Computed values

Task: estimate the r²SCAN+rVV10 result for Y4Bi2N (space group I4/mmm, No. 139).
Answer: E_hull 103 meV per atom, cohesive energy 5.04 eV atom⁻¹, density of states at the Fermi level 0.71 per eV per atom, unenhanced Sommerfeld coefficient γ 11.69 mJ/(mol K²), calculated density 7.41 g/cm3 and ΔHf (incl. SOC) -1.125 eV atom⁻¹

Task: estimate the DFT (r2SCAN) result for LaAgAu (space group Pmma).
Answer: E_hull 20 meV per atom, cohesive energy 4.02 eV atom⁻¹, density of states at the Fermi level 0.76 per eV per atom, unenhanced Sommerfeld coefficient γ 5.37 mJ/(mol K²), calculated density 9.99 g/cm3 and ΔHf (incl. SOC) -0.630 eV atom⁻¹

Q: What does DFT (r2SCAN) give for Zr2NbPd9 (space group P4/mmm, No. 123)?
A: The E_hull is 74 meV per atom, the cohesive energy is 5.20 eV atom⁻¹, the density of states at the Fermi level is 0.49 per eV per atom, the unenhanced Sommerfeld coefficient γ is 13.8 mJ/(mol K²) and the calculated density is 10.8 g/cm3.

Q: What does DFT (r2SCAN) give for Rh2PdSb (space group I4/mmm)?
A: The E_hull is 64 meV per atom, the cohesive energy is 4.66 eV atom⁻¹, the density of states at the Fermi level is 0.88 per eV per atom, the unenhanced Sommerfeld coefficient γ is 8.36 mJ/(mol K²), the calculated density is 11.67 g/cm3 and the ΔHf (incl. SOC) is -0.275 eV atom⁻¹.